Calculated properties

compound	symmetry	system	theory	remark	result
Ca2BiGaO6	P2_1/c	antisite Bi on the Ga sublattice (Bi_Ga)	r2SCAN with HSE06 band edges	further charges may be stable	(+2/+1) double donor level above the valence band 2.43 eV; (+1/0) donor level above the valence band 2.54 eV; (+1/0) donor level below the conduction band 0.20 eV
ScB12	Fm-3m	dilute Sb dopant	r2SCAN meta-GGA	it replaces Sc; with a chemical potential of -2.95 eV for the replaced atom	E_sol relative to the pure solute element 4.15 eV
CsHg5Cl11	C2/m	-	r2SCAN+rVV10 and r2SCAN	-	ν of the strongest IR band 335 cm⁻¹; intensity of the strongest IR band 449 km/mol; combined IR intensity of all vibrational modes 1474 km/mol; frequency of the highest polar LO mode 357 cm⁻¹
CH4LiO3P	P21/c	-	r2SCAN+rVV10	-	vibrational free energy at 50 K 178 meV atom⁻¹; vibrational free energy at 100 K 177 meV atom⁻¹; vibrational free energy at 200 K 171 meV atom⁻¹; vibrational free energy at 298 K 160 meV atom⁻¹; vibrational free energy at 600 K 104 meV atom⁻¹; vibrational free energy at 1000 K -11 meV atom⁻¹
Fe2Pd7	Fmmm	-	r2SCAN meta-GGA	-	bulk elastic modulus 180 GPa
ordered Mg0.5Zn0.5Se	Cm	-	r2SCAN and r2SCAN+rVV10	signs depend on the cell's orientation	electro-optic tensor element r11 -1.48 pm/V; electro-optic tensor element r23 1.32 pm/V; electro-optic tensor element r42 1.11 pm/V; electro-optic tensor element r31 0.82 pm/V; electro-optic tensor element r53 0.80 pm/V; electro-optic tensor element r21 0.73 pm/V
marcasite-type RuP2	Pnnm	-	r2SCAN meta-GGA	-	frequency of the most intense Raman mode 445 cm⁻¹; percentage contribution of the strongest mode to the total integrated Raman intensity 83; scattering efficiency per unit path length and solid angle of the strongest Raman peak 10000 ×10⁻⁹ per cm per sr; Raman scattering efficiency dS/dΩ summed over all modes 12000 ×10⁻⁹ per cm per sr; orientationally averaged clamped-ion permittivity 17.40
amorphous 57.4SiO2-40MgO-2.6Al2O3 (mol%)	-	-	a learned potential	-	mass density ρ_m 2.520 g/cm3; number density of atoms 75.567 atoms/nm³; coordination number averaged over all cations 4.298